Formula  Symmetry  Case  Theory  Remark  Result  experiment
orthorhombic MgPt$_{5}$  Cmmm, orthorhombic  -  DFT (r2SCAN)  -  Fermi-level density of states 0.74 per eV per atom  -
orthorhombic CN$_{2}$OTe$_{2}$  P2$_{1}$2$_{1}$2$_{1}$, orthorhombic  -  SOGGA  -  calculated direct band gap 0.619 eV  -
hexagonal Mg$_{2}$RuSi  P6$_{3}$/mmc, hexagonal  -  DFT (r2SCAN)  -  mean Bader charge on magnesium atoms 1.52 e; mean Bader charge on ruthenium atoms -2.77 e; mean Bader charge on silicon atoms -0.27 e  -
orthorhombic MnFeB  Pnma, orthorhombic  -  DFT (r2SCAN)  -  elastic stiffness C11 384 GPa; elastic stiffness C12 160 GPa; elastic stiffness C13 109 GPa; elastic stiffness C22 316 GPa; elastic stiffness C23 153 GPa; elastic stiffness C33 414 GPa  -
HfNiGe  Pnma  (100) surface, 6.4 Å film  DFT (r2SCAN)  -  E$_{surf}$ 2.35 J m-2  -
monoclinic Cd$_{4}$Mg$_{3}$ZnS$_{2}$Te$_{6}$  Cm, monoclinic  sheared by +4.5% between the [010] and [100] axes  MVS  -  calculated energy gap 2.23 eV  -
MgBe3S2Te2  R3m  -  PET-OMAD-S (machine-learned potential)  -  shear modulus (VRH average) 25.89 GPa; Young's modulus (Voigt–Reuss–Hill average) 67.80 GPa; c$_{11}$ 96.12 GPa; c$_{12}$ 33.91 GPa; c$_{13}$ 33.69 GPa; c$_{33}$ 147.8 GPa  -
Cu2HgSiSe4  Pmn21  N on Se's site, site 2a at 0 0.29 0.84  r2SCAN with HSE06 band edges  -  trap level E$_{t}$ − E$_{v}$ (−/0) 0.04 eV; trap depth E$_{c}$ − E$_{t}$ (−/0) 1.01 eV  -
orthorhombic Y$_{3}$AlSe$_{2}$  Immm, orthorhombic  -  r2SCAN+rVV10  -  unscreened Drude plasma energy 2.80 eV; minimum principal-axis bare plasma energy ħω_p,min 2.50 eV; lowest plasmon excitation energy 14.00 eV; solar absorptance of an opaque sample 54 %; T$_{lum}$ (film thickness 10 nm) 40 %; bandwidth of hyperbolic dispersion 0.00 eV  -
orthorhombic BaCoOS  Cmcm, orthorhombic  S 2p3/2  hybrid DFT (HSE06)  -  VBM-referenced binding energy (BE) 159.85 eV  -
tetragonal Cs$_{2}$CaEuSb$_{2}$  P$\bar{4}$m2, tetragonal  -  r2SCAN+rVV10  -  Ca quadrupolar coupling constant C$_{Q}$ (absolute value) 1.70 MHz; highest nuclear quadrupole resonance frequency of calcium 0.364 MHz; main component V$_{zz}$ of the EFG tensor at Eu 7.09 ×10²¹ V/m²; europium electric field gradient (EFG) asymmetry parameter 0.00; Eu quadrupolar coupling constant C$_{Q}$ (absolute value) 155 MHz; highest nuclear quadrupole resonance frequency of europium 46.5 MHz  -
RuSi$_{1-x}$Zr$_{x}$ (x = 0.5)  Pm$\bar{3}$m, cubic  random-alloy phase  DFT (r2SCAN)  -  alloy formation energy relative to the end members 2.7 meV per atom; regular-solution coefficient of the mixing energy 0.021 eV per shared site; density 8.99 g/cm^3; excess volume relative to Vegard's law 1.0 %  -
pyrite-type MnTe2  Pa-3  -  RPBE  in its own antiferromagnetic order  net magnetic moment μ 0.00 μB/atom  -
Bi4TeS5  C2/m  -  r2SCAN+rVV10  -  a-axis hole mass m$_{h}$,a 0.18 m_e; hole effective mass along the b axis 1.7 m_e; hole effective mass m$_{h}$* normal to the (001) plane 3.0 m_e  -
orthorhombic MgHg$_{2}$Te$_{3}$  Cmc2$_{1}$, orthorhombic  free holes  HSE06+SOC  -  thermopower at 600 K for a doping level of 1e+18 cm⁻³ 557 μV/K; thermopower at 600 K for a doping level of 1e+19 cm⁻³ 362 μV/K; thermopower at 600 K for a doping level of 1e+20 cm⁻³ 183 μV/K; thermopower at 600 K for a doping level of 1e+21 cm⁻³ 55 μV/K  -
BaZrSi3O9  P-6c2  (10-10) surface  DFT (r2SCAN)  may be polar  E$_{surf}$ 1.62 J m-2  -
rhombohedral Sc$_{4}$Pd$_{2}$AuIn  R$\bar{3}$m, rhombohedral  -  DFT (r2SCAN)  -  worst-axis ρ$_{0λ}$ 14.6 ×10⁻¹⁶ Ω m²  -
amorphous Ge$_{22}$Sb$_{18}$Se$_{60}$  -  -  r2SCAN+rVV10  a learned potential made the glass  isochoric specific heat capacity from harmonic phonons at 500 K 0.287 J g⁻¹ K⁻¹; isochoric specific heat capacity from harmonic phonons at 600 K 0.289 J g⁻¹ K⁻¹  -
orthorhombic In$_{3}$Ga$_{3}$As$_{2}$Sb$_{4}$  C222, orthorhombic  (2+2) SL  DFT (PBEsol)  -  density of states N(E) averaged over approximately E$_{F}$ ± 0.4 eV 0.414 states/eV per atom  -
ScAlO3  R3c  -  DFT (r2SCAN)  -  bulk modulus B$_{0}$ 195 GPa  ScAlO3 (orthorhombic perovskite, Pnma): bulk modulus = 218 GPa (298 K)
ZrAgGa  P63/mmc  on the lattice of ZrCuGa  HISS+SOC  -  calculated energy gap 0.00 eV  -
Sc6Si2PSe3  C2/m  -  DFT (r2SCAN)  -  elastic stiffness C44 76.4 GPa; elastic stiffness C55 52.1 GPa; elastic stiffness C66 47.5 GPa; elastic stiffness C15 12.4 GPa; elastic stiffness C25 -6.3 GPa; elastic stiffness C35 -7.1 GPa  -
GdMgBO4  Pnma  -  DFT (r2SCAN)  the magnetic order is undecided  maximum local moment m$_{max}$ 6.86 μ_B; net magnetization 0.00 T; energy by which FM order is favored over the best competing order 0.0 meV per magnetic atom  -
orthorhombic La$_{2}$RhGa$_{5}$  Cmcm, orthorhombic  -  DFT (r2SCAN)  -  La 5d electron count per atom (filled states) 2.1; occupied La 5d band centre relative to E$_{F}$ -2.67 eV; La 4f electron count per atom (filled states) 0.2; occupied La 4f band centre relative to E$_{F}$ -1.62 eV; Rh 4d electron count per atom (filled states) 8.4; occupied Rh 4d band centre relative to E$_{F}$ -2.26 eV  -